PdAu3Bi4 [Pmm2] by r2SCAN → reflectance (λ = 450 nm) 62 %, reflectance (λ = 550 nm) 68 %, reflectance (λ = 633 nm) 71 %, reflectance (λ = 650 nm) 71 %
trigonal NaTiIO6 [P-31c] by r2SCAN → VB1–VB2 splitting 0.00 eV
monoclinic bismuth scandium sulfide (BiScS3) [P21/m], temperature: 600 K by r2SCAN+rVV10 → lattice contribution to the thermal conductivity along a within one grain of size 100 nm 0.95 W m⁻¹ K⁻¹, lattice contribution to the thermal conductivity along b within one grain of size 100 nm 2.0 W m⁻¹ K⁻¹, κL ∥ c (within one 100 nm grain) 0.72 W m⁻¹ K⁻¹
CaRh2Ga2B [P4/mmm] by r2SCAN → plasma energy 3.32 eV, root-mean-square Fermi velocity 3.59 ×10⁵ m/s, electrical resistivity times electron MFP 19.1 ×10⁻¹⁶ Ω m², smallest principal plasma frequency 2.83 eV, highest plasma frequency ωp in any direction 3.54 eV, electrical resistivity times electron mean free path (ρ·λ) for transport along the best axis 16.6 ×10⁻¹⁶ Ω m²
orthorhombic magnesium cadmium zinc oxide (MgCd2ZnO4) [Imma], point defect V_Mg, growth conditions giving the lowest defect formation energy by r2SCAN with HSE06 band edges → ΔHf (EF = E_VBM + Eg/2) 2.83 eV
NaCu2SnF8 [Cmmm] by r2SCAN+U → EFG tensor eigenvalue Vzz for Na -1.83 ×10²¹ V/m², asymmetry parameter η of the Na EFG tensor 0.32, Na NQCC (absolute value) 4.61 MHz, max. NQR freq. (Na) 2.34 MHz, EFG tensor eigenvalue Vzz for Cu -11.8 ×10²¹ V/m², asymmetry parameter η of the Cu EFG tensor 0.32
orthorhombic intermetallic Mg6ZnSn [Amm2] by r2SCAN → volume-normalized absorption cross section of a small nanosphere in water (400–700 nm) 6.0 μm²/μm³, volume-normalized absorption cross section of a small nanosphere in water (700–1350 nm) 1.6 μm²/μm³
C12H9ClMnN8 [P-1] by r2SCAN with spin–orbit coupling → anisotropy constant K 0.012 MJ/m³, magnetic anisotropy ΔE 0.025 meV per magnetic atom
monoclinic Y2OS2 [P21/c], (001) surface plane, film thickness 13.4 Å by r2SCAN+rVV10 → CBM depth below vacuum 3.42 eV
monoclinic intermetallic La3NiPd2 [P21/m] by r2SCAN → mean net atomic charge of La from Bader analysis 1.29 e, mean net atomic charge of Ni from Bader analysis -1.14 e, mean net atomic charge of Pd from Bader analysis -1.37 e
tetragonal lanthanum manganese iridium antimonide (La2MnIr3Sb4) [P-4m2] by r2SCAN → shortest Ir–Sb bond length 2.61 Å, shortest Mn–Sb bond length 2.71 Å, shortest La–Sb bond length 3.46 Å
Ta3Ru [Immm] by PET-OMat-S (machine-learned potential) → formation energy -0.25 eV/atom
monoclinic zirconium(IV) oxide [P21/c], F_O-N_O pair by r2SCAN (remark: F_O–N_O(+5) may not be converged) → pair binding energy (F_O^+ + N_O^4+ → (F_O-N_O)^5+, positive = bound) -0.53 eV
trigonal Cd6S2SeTe3 [P3m1] by r2SCAN → formation energy -0.63 eV/atom
orthorhombic nickel iridium germanide (NiIrGe2) [Pmn21] by r2SCAN → DOS at EF 0.16 per eV per atom
trigonal praseodymium oxyselenide [P-3m1], p-type conduction by r2SCAN with spin–orbit coupling → thermoelectric power at 600 K and a carrier density of 1e+18 cm⁻³ 595 μV K⁻¹, thermoelectric power at 600 K and a carrier density of 1e+19 cm⁻³ 398 μV K⁻¹, thermoelectric power at 600 K and a carrier density of 1e+20 cm⁻³ 211 μV K⁻¹, thermoelectric power at 600 K and a carrier density of 1e+21 cm⁻³ 80 μV K⁻¹
rhombohedral NdOF [R-3m] by r2SCAN shifted to the HSE06 gap → ordinary-ray index of refraction at a wavelength of 589 nm 1.84, refractive index nc at 589 nm 1.81 [measured: NdOF (phase not stated): refractive index 1.82 (at 589 nm)]
rhombohedral strontium molybdenum sulfide (SrMo6S8) [R-3] by HSE06 → smallest principal electron effective mass 0.82 mₑ, me* (heaviest direction) 1.0 mₑ, electron DOS mass mde 2.5 mₑ, conduction-band effective DOS at 300 K 9.8e+19 cm⁻³, hole effective mass mp* 1.1 mₑ, effective mass of holes mh along the lowest-mass direction 0.99 mₑ
hexagonal lithium magnesium ruthenium hydride (LiMg2RuH7) [P63/mmc], conduction electrons by HSE06 with spin–orbit coupling → highest power factor normalised by the relaxation time at 300 K 13 ×10¹⁰ W/(m K² s), highest power factor normalised by the relaxation time at 600 K 39 ×10¹⁰ W/(m K² s), highest power factor normalised by the relaxation time at 900 K 65 ×10¹⁰ W/(m K² s)
monoclinic potassium bismuth selenide (K3BiSe4) [C2/m], lattice fixed to that of Ag3BiSe4 by LDA → average DOS within approximately ±0.2 eV of the Fermi level 0.885 states/eV per atom
monoclinic intermetallic Ca3InGa3 [C2/m] by r2SCAN → number of 4p electrons per gallium atom in filled states 2.8, occupied Ga 4p band centre relative to EF -1.92 eV
monoclinic Tm4FeSbO10 [Pm] by r2SCAN+U → E(lowest collinear) − E(spin spiral) 2.2 meV per magnetic atom, spin-spiral rotation angle per unit length 221 ° per nm, spin-spiral period length 2π/q 16 Å, deviation from collinearity of the nearest mutually rotated spins in the spin spiral 77 degrees
monoclinic cobalt hafnium chloride (CoHfCl6) [C2/c] by r2SCAN+U+rVV10 → volume per atom 24.4 Å3/atom
tetragonal yttrium gold telluride (Y5AuTe4) [I4/m], temperature: 300, mass of: Au, mass: 127.6 by Boltzmann equation in r2SCAN+rVV10, with Au's mass set to 127.6 (remark: without scattering by electrons; metallic, and in good metals electrons carry most of the heat; the lattice part leaves out scattering by electrons, so may be too high) → κL along b at 300 K (r2SCAN, phonon BTE, modified mass for one element) 8.99 W m⁻¹ K⁻¹, lattice thermal conductivity along the c axis at 300 K (BTE, r2SCAN, one element's mass modified) 15.13 W m⁻¹ K⁻¹
andalusite (Al2SiO5), (110) surface plane, terminated by 2 O, with half a layer of Al2Si2O2 and O beneath by r2SCAN → surface energy γ 0.87 J m⁻²
hexagonal lanthanum rhodium phosphide (LaRh6P4) [P-6m2] by r2SCAN → volume per atom 14.6 Å3/atom
orthorhombic intermetallic La11Pd4Al9 [Cmmm] by r2SCAN → EFG tensor eigenvalue Vzz for Pd 17.9 ×10²¹ V/m², asymmetry parameter η of the Pd EFG tensor 0.50, Pd NQCC (absolute value) 286 MHz, max. NQR freq. (Pd) 82.2 MHz
tetragonal intermetallic Sr2Rh3PtBi4 [P-4m2] by r2SCAN+rVV10 → DOS at EF 0.57 per eV per atom
Y3Si5/Si(001) interface, with segregated Er by r2SCAN → specific interfacial energy 0.59 J m⁻²
brownmillerite Sr2In2O5 [Ima2], O 1s level, reference: IrO2, in space group 136 by r2SCAN → core-level-to-VBM binding energy difference 528.51 eV, BE shift -1.49 eV, core-level binding energy shift due to initial-state effects -2.92 eV, final-state relaxation component of ΔBE 1.43 eV
ZnMoF5 [C2/c], (001) surface, ending in half a plane of ZnF over F by r2SCAN+U → on-site magnetic moment μ of the outermost Mo atoms 1.50 μB
R-3c LaCuO3(01-12) on Fm-3m Cu(100), fit 2 by r2SCAN+rVV10 → ideal work of separation 3.30 J m⁻², shortest nearest-neighbor distance across the interface 1.92 Å, work function difference (LaCuO3 minus Cu) 1.92 eV